Calculated properties

With r²SCAN, we obtain for Y3AgIn [#63] a states at the Fermi level per eV per atom of its element (Y 4d) of 0.77, a states at the Fermi level per eV per atom of its element (Ag 4d) of 0.069, a states at the Fermi level per eV per atom of its element (In 5s) of 0.011 and a states at the Fermi level per eV per atom of its element (In 5p) of 0.19.
Calculations on La6AgIn5 [#65] with r²SCAN yield a states at the Fermi level per eV per atom of its element (La 5d) of 1.08, a states at the Fermi level per eV per atom of its element (La 4f) of 0.080, a states at the Fermi level per eV per atom of its element (Ag 4d) of 0.12, a states at the Fermi level per eV per atom of its element (In 5s) of 0.032 and a states at the Fermi level per eV per atom of its element (In 5p) of 0.42.
With r²SCAN, we obtain for MgPd5Se [#123] a states at the Fermi level per eV per atom of its element (Pd 4d) of 0.29 and a states at the Fermi level per eV per atom of its element (Se 4p) of 0.51.
Calculations on TiNb2S6 [C2/m] with r²SCAN+rVV10 yield a states at the Fermi level per eV per atom of its element (Ti 3d) of 0.61, a states at the Fermi level per eV per atom of its element (Nb 4d) of 1.22 and a states at the Fermi level per eV per atom of its element (S 3p) of 0.20.